Computed values

Within r2SCAN meta-GGA, tetragonal Ga₂ZnGeN₄ [I4̄2m] is found to have a 50 K vibrational entropy of 5.6 J/(mol K), a 100 K vibrational entropy of 28.0 J/(mol K), a 200 K vibrational entropy of 81.6 J/(mol K), a 298 K vibrational entropy of 131.2 J/(mol K), a 600 K vibrational entropy of 244.8 J/(mol K) and a 1000 K vibrational entropy of 340.8 J/(mol K). Within r2SCAN meta-GGA, trigonal ZnGeTeO₆ [P312] is found to have a 50 K vibrational entropy of 8.1 J/(mol K), a 100 K vibrational entropy of 35.1 J/(mol K), a 200 K vibrational entropy of 95.4 J/(mol K), a 298 K vibrational entropy of 151.2 J/(mol K), a 600 K vibrational entropy of 280.8 J/(mol K) and a 1000 K vibrational entropy of 388.8 J/(mol K). CdCl2-type nickel(IV) oxide (NiO2) was studied in r2SCAN+U+rVV10, where its 50 K vibrational entropy equals 1.5 J/(mol K), its 100 K vibrational entropy equals 6.0 J/(mol K), its 200 K vibrational entropy equals 19.8 J/(mol K), its 298 K vibrational entropy equals 35.7 J/(mol K), its 600 K vibrational entropy equals 76.5 J/(mol K) and its 1000 K vibrational entropy equals 111.9 J/(mol K). LiPbP3O9 [P-1] was studied in r2SCAN meta-GGA, where its 50 K vibrational entropy equals 28 J/(mol K), its 100 K vibrational entropy equals 78 J/(mol K), its 200 K vibrational entropy equals 174 J/(mol K), its 298 K vibrational entropy equals 255 J/(mol K), its 600 K vibrational entropy equals 441 J/(mol K) and its 1000 K vibrational entropy equals 602 J/(mol K). Within r2SCAN+rVV10, rhombohedral CdMgTe₂ [R3m] is found to have a 50 K vibrational entropy of 35.2 J/(mol K), a 100 K vibrational entropy of 76.0 J/(mol K), a 200 K vibrational entropy of 133.6 J/(mol K), a 298 K vibrational entropy of 170.8 J/(mol K), a 600 K vibrational entropy of 239.2 J/(mol K) and a 1000 K vibrational entropy of 289.6 J/(mol K). Within r2SCAN+rVV10, orthorhombic C₂H₈B₂F₆LiNO [Cmcm] is found to have a 50 K vibrational entropy of 25 J/(mol K), a 100 K vibrational entropy of 76 J/(mol K), a 200 K vibrational entropy of 178 J/(mol K), a 298 K vibrational entropy of 267 J/(mol K), a 600 K vibrational entropy of 483 J/(mol K) and a 1000 K vibrational entropy of 685 J/(mol K). Ag2Bi2Al2S3Cl8 [P-62c] was studied in r2SCAN+rVV10, where its 50 K vibrational entropy equals 131 J/(mol K), its 100 K vibrational entropy equals 282 J/(mol K), its 200 K vibrational entropy equals 500 J/(mol K), its 298 K vibrational entropy equals 648 J/(mol K), its 600 K vibrational entropy equals 928 J/(mol K) and its 1000 K vibrational entropy equals 1142 J/(mol K). monoclinic BaFe₂P₄O₁₄ [C2/c] was studied in r2SCAN+U, where its 50 K vibrational entropy equals 29 J/(mol K), its 100 K vibrational entropy equals 94 J/(mol K), its 200 K vibrational entropy equals 235 J/(mol K), its 298 K vibrational entropy equals 355 J/(mol K), its 600 K vibrational entropy equals 634 J/(mol K) and its 1000 K vibrational entropy equals 878 J/(mol K). Within r2SCAN+U+rVV10, trigonal W₃CsBr₃Cl₄ [P3̄1c] is found to have a 50 K vibrational entropy of 80 J/(mol K), a 100 K vibrational entropy of 175 J/(mol K), a 200 K vibrational entropy of 321 J/(mol K), a 298 K vibrational entropy of 421 J/(mol K), a 600 K vibrational entropy of 607 J/(mol K) and a 1000 K vibrational entropy of 746 J/(mol K). monoclinic MoZr₂Ba₃O₉ [C2/m] was studied in r2SCAN+U, where its 50 K vibrational entropy equals 28 J/(mol K), its 100 K vibrational entropy equals 104 J/(mol K), its 200 K vibrational entropy equals 249 J/(mol K), its 298 K vibrational entropy equals 363 J/(mol K), its 600 K vibrational entropy equals 598 J/(mol K) and its 1000 K vibrational entropy equals 783 J/(mol K). Within r2SCAN+U, NiGe(BO3)2 [R-3] is found to have a 50 K vibrational entropy of 3 J/(mol K), a 100 K vibrational entropy of 18 J/(mol K), a 200 K vibrational entropy of 67 J/(mol K), a 298 K vibrational entropy of 118 J/(mol K), a 600 K vibrational entropy of 244 J/(mol K) and a 1000 K vibrational entropy of 357 J/(mol K). CaCuMg14O16 [Pmmm] was studied in r2SCAN meta-GGA, where its 50 K vibrational entropy equals 6 J/(mol K), its 100 K vibrational entropy equals 58 J/(mol K), its 200 K vibrational entropy equals 266 J/(mol K), its 298 K vibrational entropy equals 477 J/(mol K), its 600 K vibrational entropy equals 954 J/(mol K) and its 1000 K vibrational entropy equals 1344 J/(mol K).